First-principles data

## NaH(210) slab [Fm-3m], top layer half a plane of NaH, then NaH
DFT-r2SCAN results
position of filled surface states above the valence band edge: 0.11 eV
isotropic surface stress f (tensile positive): 0.3 N/m

## Mg₂Ir₂Be [P4/mbm]
DFT-r2SCAN results
remark: the magnetic order is undecided
net magnetization: 0.00 μB/atom

## AgIn₃Sn₂Se₈ [R3m]
r²SCAN+rVV10 results
resistivity–mean free path product along the worst axis: 83.9 ×10⁻¹⁶ Ω m²

## Na2Mn2GeS6 [C2/m]
DFT-HSE06 results
calculated Eg^dir: 1.83 eV

## BrCl [Cmcm]
PET-MAD-S 1.6+D3(BJ) (machine-learned potential) results
incompressibility: 12 GPa

## SrAu5Zn [I-4m2]
DFT-r2SCAN results
ΔEf: -0.45 eV/atom

## Sm₅V₂O₁₂ [C2/m]
r²SCAN+U shifted to the HSE06 gap results
static index of refraction (electronic only): 2.28
optical dielectric constant: 5.20
index of refraction n for 589 nm light: 1.98
optical anisotropy Δn in the long-wavelength limit: 0.369
birefringence (λ = 589 nm): 1.330
direct optical absorption onset E_onset at 1 μm⁻¹: 1.73 eV

## Ca₂LaMgN [P4/mmm]
r²SCAN+rVV10 results
remark: metallic, and in good metals electrons carry most of the heat
K/G: 1.49
speed of longitudinal sound waves: 5.29 km s⁻¹
vt: 3.15 km s⁻¹
mean acoustic wave velocity: 3.49 km s⁻¹
Debye temperature TD: 350 K
κ_min: 0.73 W/m·K